* N4NbV2Zr [Pmm2]: PET-OMat-S (machine-learned potential) heat of formation -1.19 eV per atom
* O6PbTi2 [C2/m], H_i: DD-RSH-CAM charge-state transition level (+1/0) referenced to the VBM 2.83 eV, donor ionization energy (+1/0) 0.00 eV
* AgO7P2V [P2_1/c]: r²SCAN+U local magnetic moment on V 1.55 μ_B
* ZrTi2 [Cmcm]: r2SCAN meta-GGA bare intraband plasma frequency ħω_p 3.38 eV, minimum principal-axis bare plasma energy ħω_p,min 2.82 eV, energy of the lowest-lying plasmon 9.32 eV, quasi-static Q_LSPR (−ε1/ε2) at 633 nm 0.09, solar absorptance of an opaque sample 38 %, visible light transmittance of a 10 nm film 16 %
* BaBi2Ca2 [P-3m1]: r²SCAN+rVV10 and r²SCAN electron Fröhlich parameter αe 1.16, electron polaron binding energy 19 meV, effective mass of the electron polaron 0.66 m_e, Fröhlich electron-phonon coupling parameter for holes 1.34, E_bind of the hole polaron 22 meV, average energy of the polar longitudinal-optic modes 16 meV
* NScZnZr2 [P4/mmm]: r2SCAN meta-GGA Vzz at the Sc nucleus -7.35 ×10²¹ V/m², asymmetry parameter of the electric field gradient at Sc 0.00, absolute value of eQV_zz/h at the scandium nucleus 39.1 MHz, maximum scandium nuclear quadrupole resonance (NQR) frequency 8.38 MHz, Vzz at the Zr nucleus -16.8 ×10²¹ V/m², asymmetry parameter of the electric field gradient at Zr 0.31
* NiPS [Pca21]: r2SCAN meta-GGA DOS at EF 0.32 per eV per atom
* NiGeO3 [R-3], R-3 order with 62% unlike pairs: HSE06 hybrid DFT (remark: not the ground state) maximum site-projected spin moment 1.734 μ_B, relative energy taking the R-3 atomic ordering with 25% unlike-species pairs as zero 166.6 meV atom⁻¹